Simulation summary

Formula; Space group; Case; Theory; Result
K2CeTe3O12; R-3m; -; r²SCAN shifted to the HSE06 gap; "static index of refraction (electronic only) 1.81; ε_∞ 3.28; index of refraction n for 589 nm light 1.85; zero-frequency electronic birefringence Δn(0) 0.053; Δn at 589 nm 0.061; Abbe coefficient 25"
trigonal Cs₆Po₂O; P3̄m1, #164; -; r²SCAN+rVV10; average volume per atom 43.0 Å³/atom
tetragonal RbTlCaCl₄; I4mm, #107; -; r²SCAN+rVV10; "EFG V_zz (Rb) -2.83 ×10²¹ V/m²; quadrupole asymmetry parameter for rubidium 0.00; magnitude of C_Q(Rb) 9.15 MHz; maximum rubidium nuclear quadrupole resonance (NQR) frequency 4.58 MHz; EFG V_zz (Tl) -11.4 ×10²¹ V/m²; quadrupole asymmetry parameter for thallium 0.00"
orthorhombic KBa₂BiO₅; Immm, #71; (010) in-plane biaxial strain of -1.5%; LAK; average volume per atom 19.0 Å³/atom
tetragonal Ca₂Ni₆P₅; I4/mmm, #139; -; DFT-r2SCAN; "L* 71; CIELAB a* -1; color parameter b* 6; chroma C* 6"
tetragonal FeRh₆Pt; P4/mmm, #123; -; DFT-r2SCAN; average volume per atom 13.8 Å³/atom
monoclinic AmB₄O₈; C2/c, #15; -; DFT-r2SCAN; spontaneous magnetization 0.52 T
triclinic C₁₈H₁₄AuCl₂PSe; P1̄, #2; -; r²SCAN+rVV10; "average volume of gold atoms by Bader partitioning 21.3 Å3; average volume of carbon atoms by Bader partitioning 11.5 Å3; average volume of phosphorus atoms by Bader partitioning 8.3 Å3; average volume of hydrogen atoms by Bader partitioning 6.4 Å3; average volume of selenium atoms by Bader partitioning 31.7 Å3; average volume of chlorine atoms by Bader partitioning 33.1 Å3"